{"compound": "monoclinic HgZn2CdS4", "space_group": "Pm", "method": "r2SCAN", "unit-cell volume [Å³]": 179.7, "number of formula units Z": 1}
{"compound": "PdCu2Sn4", "space_group": "R-3m", "method": "r2SCAN", "unit-cell volume (hexagonal axes, 21 atoms) [Å³]": 428.4}
{"compound": "hexagonal TaWN2", "space_group": "P-6m2", "method": "PBE", "unit-cell volume [Å³]": 42.49, "number of atoms in the cell": 4, "volume per atom [Å³]": 10.62}
{"compound": "cubic LaAg4In", "space_group": "F-43m", "method": "r2SCAN", "unit-cell volume (Z = 4) [Å³]": 507.2}
{"compound": "trigonal Mg2PbAs2", "space_group": "P-3m1", "method": "r2SCAN+rVV10", "unit-cell volume (5 atoms) [Å³]": 121.3}
{"compound": "Mg4GaSn", "space_group": "P4/mmm", "method": "r2SCAN", "unit-cell volume (6 atoms) [Å³]": 144.6, "volume per atom [Å³]": 24.10}
{"compound": "rhombohedral LuMg2Cr3S8", "space_group": "R-3m", "method": "r2SCAN", "unit-cell volume (hexagonal axes) [Å³]": 837.9, "number of formula units Z": 3}
{"compound": "DyAl2", "space_group": "Fd-3m", "method": "r2SCAN", "unit-cell volume (Z = 8) [Å³]": 479.8}
{"compound": "TaAl2", "space_group": "Pmmn", "method": "HSE06", "unit-cell volume [Å³]": 101.5, "number of atoms in the cell": 6, "volume per atom [Å³]": 16.91}
{"compound": "Ta2Nb4SbS7", "space_group": "Pm", "method": "r2SCAN", "unit-cell volume [Å³]": 290.8, "number of atoms in the cell": 14}
{"compound": "Y3Pt5Al6", "space_group": "C2/m", "method": "r2SCAN", "unit-cell volume (28 atoms) [Å³]": 503.2, "volume per atom [Å³]": 17.97}
{"compound": "Ca2CoFe2N3", "space_group": "Pccn", "method": "r2SCAN", "unit-cell volume (32 atoms) [Å³]": 456.6}
{"compound": "orthorhombic HfS2 (hafnium disulfide)", "space_group": "Pca21", "method": "PBE", "unit-cell volume [Å³]": 239.7, "number of atoms in the cell": 12}
{"compound": "SrNbF6", "space_group": "Fm-3m", "method": "r2SCAN", "unit-cell volume (Z = 4) [Å³]": 678.5, "volume per atom [Å³]": 21.20}
{"compound": "TlNb2MoF6", "space_group": "R-3m", "method": "r2SCAN+U", "unit-cell volume (hexagonal axes, 120 atoms) [Å³]": 1902}
{"compound": "monoclinic InGa3Al2N6", "space_group": "Cm", "method": "PET-OMAD-S (machine-learned potential)", "unit-cell volume (Z = 2) [Å³]": 281.4}